Computed values

Nb4AlC3 MAX phase / DFT (r2SCAN) / frequency-pressure slope of the highest phonon mode 3.2 cm-1/GPa / mode Grüneisen parameter of the highest-frequency phonon 1.07 / γ_min for phonon modes with ω ≥ 50 cm-1 0.9 / bulk modulus (K) 225 GPa
4H-aluminum nitride / DFT (r2SCAN) / frequency-pressure slope of the highest phonon mode 4.2 cm-1/GPa / mode Grüneisen parameter of the highest-frequency phonon 1.03 / γ_min for phonon modes with ω ≥ 50 cm-1 -0.12 / bulk modulus (K) 211 GPa; vs experimental value: AlN (wurtzite, P63mc): bulk modulus = 220 GPa
ErMoO4Cl (C2/m, No. 12) / DFT (r2SCAN) / frequency-pressure slope of the highest phonon mode 7.2 cm-1/GPa / mode Grüneisen parameter of the highest-frequency phonon 0.61 / γ_min for phonon modes with ω ≥ 50 cm-1 -2.5 / bulk modulus (K) 82 GPa
CsSb2F7 (C2/c, No. 15) / DFT (r2SCAN) / frequency-pressure slope of the highest phonon mode -4.0 cm-1/GPa / mode Grüneisen parameter of the highest-frequency phonon -0.08 / γ_min for phonon modes with ω ≥ 50 cm-1 -0.26 / bulk modulus (K) 12 GPa
Pd2MnSn (Fm-3m, No. 225) / DFT (r2SCAN) / frequency-pressure slope of the highest phonon mode 3.1 cm-1/GPa / mode Grüneisen parameter of the highest-frequency phonon 2.47 / γ_min for phonon modes with ω ≥ 50 cm-1 2.4 / bulk modulus (K) 141 GPa
BaAg2GeSe4 (I222, No. 23) / r2SCAN+rVV10 / frequency-pressure slope of the highest phonon mode 5.2 cm-1/GPa / mode Grüneisen parameter of the highest-frequency phonon 0.70 / γ_min for phonon modes with ω ≥ 50 cm-1 -0.8 / bulk modulus (K) 37 GPa
Mg4In2N (I4_1/amd, No. 141) / DFT (r2SCAN) / frequency-pressure slope of the highest phonon mode 7.7 cm-1/GPa / mode Grüneisen parameter of the highest-frequency phonon 0.97 / γ_min for phonon modes with ω ≥ 50 cm-1 0.83 / bulk modulus (K) 66 GPa
In6TeO12 (R-3) / DFT (r2SCAN) / frequency-pressure slope of the highest phonon mode 5.5 cm-1/GPa / mode Grüneisen parameter of the highest-frequency phonon 1.30 / γ_min for phonon modes with ω ≥ 50 cm-1 0.89 / bulk modulus (K) 171 GPa
beta-KSiH3 (Pnma) / DFT (r2SCAN) / frequency-pressure slope of the highest phonon mode 12.7 cm-1/GPa / mode Grüneisen parameter of the highest-frequency phonon 0.09 / γ_min for phonon modes with ω ≥ 50 cm-1 0.05 / bulk modulus (K) 13 GPa
chalcopyrite cadmium tin phosphide (I-42d, No. 122) / r2SCAN+rVV10 / frequency-pressure slope of the highest phonon mode 6.7 cm-1/GPa / mode Grüneisen parameter of the highest-frequency phonon 1.29 / γ_min for phonon modes with ω ≥ 50 cm-1 -1.8 / bulk modulus (K) 68 GPa
ZrMn6Ge6 (P6/mmm, No. 191) / DFT (r2SCAN) / frequency-pressure slope of the highest phonon mode 4.9 cm-1/GPa / mode Grüneisen parameter of the highest-frequency phonon 1.99 / γ_min for phonon modes with ω ≥ 50 cm-1 0.91 / bulk modulus (K) 143 GPa
Ag2PdF6 (P4_2/mnm, No. 136) / DFT (r2SCAN) / frequency-pressure slope of the highest phonon mode 3.1 cm-1/GPa / mode Grüneisen parameter of the highest-frequency phonon 0.33 / γ_min for phonon modes with ω ≥ 50 cm-1 -0.65 / bulk modulus (K) 59 GPa